First-principles data

compound & space group & method & result \\
\hline
BaAu4Ga & C2/m & r²SCAN & interband ε2 (0.5 eV) 82; interband ε2 (0.75 eV) 59; interband ε2 (1 eV) 40; interband ε2 (1.25 eV) 31; interband ε2 (1.5 eV) 27; interband ε2 (2 eV) 15 \\
CaSc5In6 & Immm & r²SCAN & interband ε2 (3 eV) 14; interband ε2 (5 eV) 8.7 \\
ScHfSi$_2$ & Amm2, orthorhombic & r²SCAN & interband ε2 (3 eV) 16; interband ε2 (5 eV) 11 \\
SrGa & Cmcm, orthorhombic & r²SCAN & interband ε2 (3 eV) 7.1; interband ε2 (5 eV) 4.4 \\
Ca$_2$Pd$_5$Cu$_2$Ge & P4/mbm, tetragonal & r²SCAN & interband ε2 (0.5 eV) 60; interband ε2 (0.75 eV) 38; interband ε2 (1 eV) 27; interband ε2 (1.25 eV) 20; interband ε2 (1.5 eV) 23; interband ε2 (2 eV) 20 \\
La5NiGa2 & Pbam & r²SCAN & interband ε2 (3 eV) 9.8; interband ε2 (5 eV) 5.8 \\
Mg2TiRh3 & Cmmm & r²SCAN & interband ε2 (0.5 eV) 63; interband ε2 (0.75 eV) 44; interband ε2 (1 eV) 32; interband ε2 (1.25 eV) 27; interband ε2 (1.5 eV) 23; interband ε2 (2 eV) 17 \\
WPd$_4$Cu & Pmmm, orthorhombic & r²SCAN & interband ε2 (0.5 eV) 46; interband ε2 (0.75 eV) 39; interband ε2 (1 eV) 46; interband ε2 (1.25 eV) 51; interband ε2 (1.5 eV) 40; interband ε2 (2 eV) 30 \\